Compound & Space group & Functional & Remark & Result \\
\hline
C$_7$H$_6$Cu$_2$I$_2$N$_2$ & P2$_1$/c & r2SCAN+rVV10 shifted to the HSE06 gap & - & index of refraction along b at a wavelength of 589 nm 1.98; RI at 589 nm (along c) 2.03; refractive index n at 589 nm for polarisation normal to (100) 2.18 \\
CrSnO$_4$ & C2/m & r2SCAN+U shifted to the HSE06 gap & - & refractive index at 589 nm in a direction 27° from the a axis 2.32; index of refraction along b at a wavelength of 589 nm 2.69; principal refractive index at 589 nm (axis inclined 28° to c) 3.57 \\
Cs$_2$AgMgF$_6$ & P4/mmm & r2SCAN shifted to the HSE06 gap & - & n(E ⊥ c) at 589 nm 3.27; RI at 589 nm (along c) 1.62 \\
Ce$_2$Te$_4$O$_{11}$Cl$_2$ & P$\bar{1}$ & r2SCAN shifted to the HSE06 gap & - & refractive index at 589 nm in a direction 27° from the b axis 2.06; refractive index at 589 nm in a direction 39° from the a axis 2.17; refractive index at 589 nm in a direction 56° from the a axis 2.28 \\
Cs2ZnGeTe4 & I-42m & r2SCAN+rVV10 shifted to the HSE06 gap & - & n(E ⊥ c) at 589 nm 2.95; RI at 589 nm (along c) 3.22 \\
AuSb$_2$H$_4$F$_{16}$ & P$\bar{1}$ & r2SCAN+rVV10 shifted to the HSE06 gap & - & refractive index at 589 nm in a direction 18° from the b axis 1.46; refractive index at 589 nm in a direction 24° from the a axis 1.50; principal refractive index at 589 nm (axis inclined 28° to c) 1.52 \\
Al2AsS4 & P4/nnc & r2SCAN shifted to the HSE06 gap & - & n(E ⊥ c) at 589 nm 2.98; RI at 589 nm (along c) 2.50 \\
C$_{18}$H$_{20}$O$_4$ & P$\bar{1}$ & r2SCAN+rVV10 shifted to the HSE06 gap & - & refractive index at 589 nm in a direction 35° from the a axis 1.58; principal refractive index at 589 nm (axis inclined 54° to c) 1.86; principal refractive index at 589 nm (axis inclined 36° to c) 1.88 \\
Tl2Zn3TcF12 & R-3m & r2SCAN shifted to the HSE06 gap & - & n(E ⊥ c) at 589 nm 1.62; RI at 589 nm (along c) 1.63 \\
KBaAsS$_4$ & P2$_1$/m & r2SCAN+rVV10 shifted to the HSE06 gap & - & principal refractive index at 589 nm (axis inclined 47° to c) 2.14; refractive index at 589 nm in a direction 29° from the a axis 2.19; index of refraction along b at a wavelength of 589 nm 2.20 \\
CsAsBrF$_3$ & P$\bar{1}$ & r2SCAN shifted to the HSE06 gap & - & refractive index at 589 nm in a direction 52° from the a axis 1.61; refractive index at 589 nm in a direction 38° from the a axis 1.76; refractive index at 589 nm in a direction 32° from the b axis 1.78 \\
B5N3Sb2 & Imm2 & r²SCAN & doubtful & n at 589 nm 1.331 \\
K$_2$La$_2$Ti$_3$O$_{10}$ & I4/mmm & r2SCAN shifted to the HSE06 gap & - & n(E ⊥ c) at 589 nm 2.14; RI at 589 nm (along c) 2.19 \\
K$_3$InSi$_2$O$_7$ & P6$_3$/mmc & r2SCAN shifted to the HSE06 gap & - & n(E ⊥ c) at 589 nm 1.62; RI at 589 nm (along c) 1.63 \\
Rb2Ba3Br8 & C2/m & r2SCAN+rVV10 shifted to the HSE06 gap & - & refractive index n at 589 nm for polarisation normal to (100) 1.64; RI at 589 nm (along c) 1.65; index of refraction along b at a wavelength of 589 nm 1.65 \\
VF$_5$ & Pnma & r2SCAN+rVV10 shifted to the HSE06 gap & - & a-axis refractive index at 589 nm 1.75; index of refraction along b at a wavelength of 589 nm 1.77; RI at 589 nm (along c) 1.84 \\
C$_{34}$H$_{30}$N$_4$O$_2$ & P$\bar{1}$ & r2SCAN+rVV10 shifted to the HSE06 gap & - & refractive index at 589 nm in a direction 28° from the b axis 1.75; principal refractive index at 589 nm (axis inclined 25° to c) 1.88; refractive index at 589 nm in a direction 30° from the a axis 1.91 \\
Fr$_2$Zr(PO$_4$)$_2$ & P$\bar{3}$m1 & r2SCAN shifted to the HSE06 gap & - & n(E ⊥ c) at 589 nm 1.67; RI at 589 nm (along c) 1.65 \\
C$_{20}$H$_{20}$N$_4$ & P$\bar{1}$ & r2SCAN+rVV10 shifted to the HSE06 gap & - & refractive index at 589 nm in a direction 11° from the b axis 1.56; refractive index at 589 nm in a direction 39° from the a axis 1.81; principal refractive index at 589 nm (axis inclined 21° to c) 2.00 \\
K2MgSnO4 & I-4 & r2SCAN shifted to the HSE06 gap & - & n(E ⊥ c) at 589 nm 1.71; RI at 589 nm (along c) 1.70 \\
TlClO$_3$ & R3m & r2SCAN shifted to the HSE06 gap & - & n(E ⊥ c) at 589 nm 1.96; RI at 589 nm (along c) 1.80 \\
DyMoO4Cl & C2/m & r2SCAN shifted to the HSE06 gap & - & index of refraction along b at a wavelength of 589 nm 1.91; RI at 589 nm (along c) 2.04; refractive index n at 589 nm for polarisation normal to (100) 2.05 \\
Lu$_2$SnAt$_2$ & R$\bar{3}$m & r2SCAN+rVV10 shifted to the HSE06 gap & - & n(E ⊥ c) at 589 nm 1.81; RI at 589 nm (along c) 3.54 \\
YCu$_3$(OH)$_6$Cl$_3$ & P$\bar{3}$m1 & r2SCAN shifted to the HSE06 gap & - & n(E ⊥ c) at 589 nm 1.83; RI at 589 nm (along c) 1.79 \\
Cu$_2$CdSiTe$_2$S$_2$ & C2 & r2SCAN shifted to the HSE06 gap & - & principal refractive index at 589 nm (axis inclined 17° to c) 3.15; index of refraction along b at a wavelength of 589 nm 3.22; refractive index at 589 nm in a direction 43° from the a axis 3.27 \\
Cs$_2$Be$_3$Se$_4$ & Ibam & r2SCAN shifted to the HSE06 gap & - & a-axis refractive index at 589 nm 2.25; index of refraction along b at a wavelength of 589 nm 2.25; RI at 589 nm (along c) 2.20 \\
Pb$_2$WO$_5$ & C2/m & r2SCAN shifted to the HSE06 gap & - & refractive index at 589 nm in a direction 35° from the a axis 2.10; index of refraction along b at a wavelength of 589 nm 2.14; principal refractive index at 589 nm (axis inclined 11° to c) 2.19 \\
C12H16Cl3Cu3N4 & P-1 & r2SCAN+rVV10 shifted to the HSE06 gap & - & refractive index at 589 nm in a direction 42° from the a axis 1.84; refractive index at 589 nm in a direction 24° from the b axis 1.86; principal refractive index at 589 nm (axis inclined 36° to c) 2.36 \\
In$_3$SbS$_6$ & P2$_1$/m & r2SCAN+rVV10 shifted to the HSE06 gap & - & refractive index nearly perpendicular to (100) at a wavelength of 589 nm 3.17; principal refractive index at 589 nm (axis inclined 6° to c) 3.31; index of refraction along b at a wavelength of 589 nm 3.48 \\
Ba$_4$Mn$_3$O$_{10}$ & Cmce & r2SCAN+U shifted to the HSE06 gap & - & a-axis refractive index at 589 nm 2.22; index of refraction along b at a wavelength of 589 nm 2.30; RI at 589 nm (along c) 2.28 \\
Re$_3$Se$_4$Cl & P$\bar{1}$ & r2SCAN+rVV10 shifted to the HSE06 gap & - & principal refractive index at 589 nm (axis inclined 40° to c) 3.87; refractive index at 589 nm in a direction 41° from the b axis 4.26; refractive index at 589 nm in a direction 40° from the a axis 4.56 \\
LiY(CN$_2$)$_2$ & Pbcn & r2SCAN shifted to the HSE06 gap & - & a-axis refractive index at 589 nm 2.42; index of refraction along b at a wavelength of 589 nm 1.71; RI at 589 nm (along c) 1.71 \\